Simulation summary

trigonal Pt2Co9Fe [P3m1, #156] was studied in HSE06 (remark: doubtful: the cell isn't fully relaxed), where its cell volume V (12 atoms) equals 154.3 Å³.
tetragonal GaZn2V [P4/mmm, #123] was studied in r²SCAN+SOC, where its unit cell volume (4 atoms) equals 54.74 Å³ and its volume per atom equals 13.69 Å³.
monoclinic Au2Ag [C2/m, #12] was studied in PBEsol, where its conventional cell volume equals 202.2 Å³, its number of atoms in the cell equals 12 and its volume per atom equals 16.85 Å³.
Within PBEsol, monoclinic WTeO6 [P21, #4] is found to have a unit cell volume (Z = 2) of 210.9 Å³.
MgScIrPt [P4mm] was studied in LDA, where its cell volume (4 atoms) equals 61.45 Å³ and its volume per atom equals 15.36 Å³.
trigonal Ge3C [P3m1, #156] was studied in PBEsol, where its unit cell volume (4 atoms) equals 67.83 Å³.
monoclinic PbS2O5 [P21/c, #14] was studied in MACE-MPA-0 (machine-learned potential) (remark: doubtful: it relaxed to a cell whose proportions differ from the given one's by over 8%), where its conventional cell volume equals 581.7 Å³ and its number of formula units Z equals 4.
Within r2SCAN, orthorhombic NiPdIrSi6 [Imm2, #44] is found to have a cell volume V (Z = 2) of 263.2 Å³.
Within r2SCAN, monoclinic In2Au3Pd2 [C2/m, #12] is found to have a volume of the conventional unit cell (14 atoms) of 246.8 Å³.
rhombohedral CdMgSeTe [R3m, #160] was studied in MS-B86bl, where its volume of the conventional unit cell (hexagonal axes) equals 376.6 Å³ and its number of atoms in the cell equals 12.
Within PET-OMat-S (machine-learned potential), cubic Ga4SbAs3 [P-43m, #215] is found to have a unit cell volume of 202.8 Å³ and a number of formula units Z of 1.
monoclinic AuLaTe2 [C2/m, #12] was studied in PBEsol, where its volume of the unit cell equals 256.5 Å³ and its number of formula units Z equals 2.
chalcopyrite InAgSe2 [I-42d, #122] was studied in r2SCAN, where its cell volume (Z = 4) equals 449.3 Å³ and its volume per atom equals 28.08 Å³.
Within PET-OMat-S (machine-learned potential), CeCuGe [P63/mmc] is found to have a unit cell volume of 123.5 Å³, a number of atoms in the cell of 6 and a volume per atom of 20.59 Å³.
Within HSE06, Heusler MnNi2Sb [Fm-3m] is found to have a unit cell volume (16 atoms) of 222.4 Å³.
monoclinic Pt3Pd3Si8 [P2/m, #10] was studied in PET-OMat-S (machine-learned potential), where its conventional cell volume (Z = 1) equals 226.4 Å³.
Within PET-OMAD-S (machine-learned potential), hexagonal CdPtMg2 [P63/mmc, #194] is found to have a conventional cell volume of 153.2 Å³ and a number of atoms in the cell of 8.
Within HSE06, Sr2SnO4 [P42/ncm] is found to have a unit-cell volume of 415.2 Å³, a number of formula units Z of 4 and a volume per atom of 14.83 Å³.
D019 SnTi3 [P63/mmc, #194] was studied in PBE, where its cell volume (Z = 2) equals 144.3 Å³.
orthorhombic ReMoNb2S8 [Pmm2, #25] was studied in PBE+D3(BJ), where its conventional cell volume equals 212.3 Å³, its number of atoms in the cell equals 12 and its volume per atom equals 17.69 Å³.
monoclinic Co2Fe7WVTi [Cm, #8] was studied in PBEsol, where its unit cell volume (24 atoms) equals 265.5 Å³.
Within PW91, CuPt-ordered GaInP2 is found to have a unit-cell volume (hexagonal axes) of 288.7 Å³ and a number of formula units Z of 3.
tetragonal ZrAcLiO4 [P4/nmm, #129] was studied in PBEsol, where its unit-cell volume equals 197.4 Å³ and its number of formula units Z equals 2.
tetragonal InAuS2 [P42/m, #84] was studied in LDA (remark: doubtful: it relaxed to a cell whose proportions differ from the given one's by over 8%), where its cell volume V (Z = 2) equals 205.6 Å³.
Within PBE, orthorhombic Sn2PdDy [Cmcm, #63] is found to have a volume of the conventional unit cell (16 atoms) of 368.6 Å³.
rhombohedral AlGdO3 [R-3c, #167] was studied in r2SCAN, where its cell volume (hexagonal axes) equals 308.7 Å³ and its number of atoms in the cell equals 30.
Within GFN1-xTB (tight binding), HfV3N4 [P4/mmm] is found to have a cell volume V of 69.75 Å³, a number of formula units Z of 1 and a volume per atom of 8.718 Å³.
Within SevenNet-l3i5 (machine-learned potential), orthorhombic ordered PbSe0.5Te0.5 [Pmn21, #31] is found to have a unit-cell volume (8 atoms) of 263.6 Å³.
Within PET-OMAD-S (machine-learned potential), zinc-blende GaN [F-43m, #216] is found to have a cell volume of 91.08 Å³ and a number of atoms in the cell of 8.
rhombohedral ordered Sn0.375Si0.125Ge0.5 [R3, #146] was studied in r2SCAN, where its unit cell volume (hexagonal axes, 24 atoms) equals 590.5 Å³ and its volume per atom equals 24.60 Å³.
Within r2SCAN, tetragonal IrFeYGe2 [I-4m2, #119] is found to have a unit-cell volume of 171.3 Å³, a number of atoms in the cell of 10 and a volume per atom of 17.13 Å³.
Within PBEsol, triclinic Li2Sb2SeS3 [P1, #1] is found to have a conventional cell volume (8 atoms) of 164.8 Å³ and a volume per atom of 20.61 Å³.